Calculations on InAlTe3 (P2_1/m) with DFT-PBEsol yield a unit cell volume of 343.4 Å³ and a number of formula units Z of 2.

With DFT-r2SCAN, we obtain for UPt4 (Imma) a unit cell volume of 351.0 Å³ and a number of formula units Z of 4.

With PET-OMat-S (machine-learned potential), we obtain for BaMg2P2 (P-3m1) a unit cell volume of 127.3 Å³ and a number of formula units Z of 1.

Calculations on Lu2CoGa3 (P-3m1) with DFT-r2SCAN yield a unit cell volume of 431.5 Å³ and a number of formula units Z of 4.

With r2SCAN+rVV10, we obtain for K2MgCl4 (I4/mmm) a unit cell volume (Z = 2) of 371.6 Å³.

With DFT-PBEsol, we obtain for Rb6PdGe2 (R-3m) a unit cell volume (hexagonal axes) of 1067 Å³, a number of formula units Z of 3 and a volume per atom of 39.52 Å³.

With DFT-r2SCAN, we obtain for MnAg4O2 (R-3m) a unit cell volume (hexagonal axes, 21 atoms) of 301.3 Å³ and a volume per atom of 14.35 Å³.

Calculations on LiPd2Sn (Fm-3m) with PET-OMAD-S (machine-learned potential) yield a unit cell volume (16 atoms) of 244.0 Å³ and a volume per atom of 15.25 Å³.

With DFT-r2SCAN, we obtain for ZnMn2(BO3)2 (P2_12_12) a unit cell volume of 220.7 Å³, a number of atoms in the cell of 22 and a volume per atom of 10.03 Å³.

Calculations on ZrNb5N6 (P-6m2) with DFT-r2SCAN yield a unit cell volume (12 atoms) of 130.3 Å³ and a volume per atom of 10.86 Å³.

With rev-vdW-DF2, we obtain for Cu2GeSnO4 (P4mm) a unit cell volume of 112.6 Å³ and a number of atoms in the cell of 8.

Calculations on Ta2WTi (P4/mmm) with r2SCAN+SOC yield a unit cell volume of 68.84 Å³ and a number of atoms in the cell of 4.

Calculations on Sb2SiO5 (Cmc2_1) with DFT-r2SCAN yield a unit cell volume of 436.8 Å³ and a number of formula units Z of 4.

With DFT-r2SCAN, we obtain for Ca3Y4S8 (C2/m) a unit cell volume of 696.9 Å³ and a number of atoms in the cell of 30.

With r2SCAN+rVV10, we obtain for calcium tungsten oxide (CaWO4) (I4_1/amd) a unit cell volume (24 atoms) of 355.9 Å³.

With r2SCAN+U+rVV10, we obtain for TlMnBr3 (Pnma) a unit cell volume (20 atoms) of 566.2 Å³ and a volume per atom of 28.31 Å³.

With DFT-PBEsol, we obtain for Ta3B2 (P4/mbm) a unit cell volume (10 atoms) of 123.9 Å³.

Calculations on Fe2CoSn3 (Cmmm) with DFT (LDA) yield a unit cell volume (Z = 2) of 196.0 Å³.

Calculations on YSc3In2P6 (C2/m) with DFT-PBEsol yield a unit cell volume of 474.9 Å³ and a number of formula units Z of 2.

Calculations on Ti8Rh (I4/mmm) with GFN1-xTB (tight binding) yield a unit cell volume (18 atoms) of 303.2 Å³.

Calculations on Sr2SeS (R-3m) with r2SCAN+rVV10 yield a unit cell volume (hexagonal axes) of 345.2 Å³ and a number of formula units Z of 3.

With DFT-r2SCAN, we obtain for Y2MnO5 (C2/m) a unit cell volume of 409.6 Å³ and a number of formula units Z of 4.

With DFT-r2SCAN, we obtain for Ba3AlP3 (Cmce) a unit cell volume (56 atoms) of 1719 Å³ and a volume per atom of 30.69 Å³.

With HISS, we obtain for AlIn3N4 (P-43m) a unit cell volume of 110.0 Å³ and a number of formula units Z of 1.

With DFT-PBEsol, we obtain for InGa (P21/m) a unit cell volume of 87.03 Å³ and a number of formula units Z of 2.

Calculations on fluorite-type NbH2 (Fm-3m) with MACE-MPA-0 (machine-learned potential) yield a unit cell volume (12 atoms) of 94.37 Å³.

With HSE06+D3(BJ), we obtain for CuAg3Br4Cl4 (C2/m) (remark: doubtful) a unit cell volume (Z = 2) of 596.5 Å³ and a volume per atom of 24.86 Å³.

Calculations on MnFe3 (I4/mmm) with DFT-r2SCAN yield a unit cell volume of 98.24 Å³, a number of formula units Z of 2 and a volume per atom of 12.28 Å³.

With MACE-MPA-0 (machine-learned potential), we obtain for iron monosilicide (FeSi) (P6/mmm) a unit cell volume of 78.92 Å³ and a number of formula units Z of 3.

Calculations on Mo6AlSi (Pm-3) with DFT-r2SCAN yield a unit cell volume (8 atoms) of 118.7 Å³.

With DFT-r2SCAN, we obtain for Na2NpGeO6 (P4_2/m) a unit cell volume of 275.8 Å³ and a number of atoms in the cell of 20.

With DFT (LDA), we obtain for ScTaN2 (P6_3/mmc) a unit cell volume of 82.21 Å³ and a number of formula units Z of 2.